Calculated properties

orthorhombic Ba$_{2}$LaAlS$_{5}$ [No. 36], at a temperature of 600 K / r²SCAN+rVV10 / median velocity of phonons carrying heat along the worst-conducting direction 1.7 km/s / median relaxation time of heat-carrying phonons along the lowest-κ direction 9.9 ps